Computed values

When RbKSn2As2 (space group P3m1) is calculated with HSE06, the computed minimum direct band gap is 0.84 eV, the computed energy gap including spin-orbit interaction is 0.79 eV and the computed Eg^dir (with SOC) is 0.81 eV.
We ran r²SCAN on Ag2CdO4 (space group I4_1/a, No. 88) and found that its mh (∥ ab) is 4.0 mₑ and its mh* along c is 9.2 mₑ.